First-principles data

- Ba5I5Tl (C2/m): r2SCAN+rVV10 principal EFG component Vzz at the Tl site 9.81 ×10²¹ V/m², EFG asymmetry (Tl) 0.77
- C5Ca4Ni2Rh (C2/m): r2SCAN meta-GGA principal EFG component Vzz at the Ni site 10.0 ×10²¹ V/m², EFG asymmetry (Ni) 0.02, Ni quadrupolar coupling constant CQ (absolute value) 39.2 MHz, frequency of the uppermost Ni NQR line 19.6 MHz, principal EFG component Vzz at the Rh site 19.5 ×10²¹ V/m², EFG asymmetry (Rh) 0.74
- YRhAu2 (P4/mmm): r2SCAN meta-GGA principal EFG component Vzz at the Y site 1.03 ×10²¹ V/m², EFG asymmetry (Y) 0.00, principal EFG component Vzz at the Rh site -6.18 ×10²¹ V/m², EFG asymmetry (Rh) 0.00
- C8H8Br2O (P21): r2SCAN+rVV10 principal EFG component Vzz at the O site 15.3 ×10²¹ V/m², EFG asymmetry (O) 0.77, O quadrupolar coupling constant CQ (absolute value) 9.44 MHz, frequency of the uppermost O NQR line 2.59 MHz
- AlCu2Y2 (P4/mbm): r2SCAN meta-GGA principal EFG component Vzz at the Al site 1.63 ×10²¹ V/m², EFG asymmetry (Al) 0.00, Al quadrupolar coupling constant CQ (absolute value) 5.79 MHz, frequency of the uppermost Al NQR line 1.74 MHz
- Ca6Sn2NSe (Fm-3m): r2SCAN+rVV10 principal EFG component Vzz at the Se site 0.00 ×10²¹ V/m²
- In6Ni4Y (I-42m): r2SCAN meta-GGA principal EFG component Vzz at the Y site 6.18 ×10²¹ V/m², EFG asymmetry (Y) 0.00, principal EFG component Vzz at the Ni site 2.25 ×10²¹ V/m², EFG asymmetry (Ni) 0.81, Ni quadrupolar coupling constant CQ (absolute value) 8.79 MHz, frequency of the uppermost Ni NQR line 4.85 MHz
- BiP2S3Sc6 (C2/m): r2SCAN meta-GGA principal EFG component Vzz at the Bi site 10.6 ×10²¹ V/m², EFG asymmetry (Bi) 0.30, Bi quadrupolar coupling constant CQ (absolute value) 108 MHz, frequency of the uppermost Bi NQR line 17.9 MHz, principal EFG component Vzz at the P site 0.35 ×10²¹ V/m², EFG asymmetry (P) 0.39